First-principles data

formula  space group  functional  result
MoSi3  P-1  DFT-r2SCAN  cell volume (80 atoms) 1205 Å³; volume per atom 15.06 Å³
tiemannite (mercuric selenide)  -  DFT-PBEsol  conventional cell volume (8 atoms) 232.2 Å³; volume per atom 29.03 Å³